DFT results

Calculations on the Ba-Au-Sn-Bi compound Ba$_{2}$Au$_{3}$Sn$_{4}$Bi (P$\bar{4}$m2) with r²SCAN yield an electrons per atom (filled shells, Ba 5p) of 6.0, a band centre from the Fermi level (filled shells, Ba 5p) of -14.14 eV, an electrons per atom (filled shells, Au 5d) of 9.7, a band centre from the Fermi level (filled shells, Au 5d) of -4.82 eV, an electrons per atom (filled shells, Sn 5s) of 1.7 and a band centre from the Fermi level (filled shells, Sn 5s) of -7.26 eV.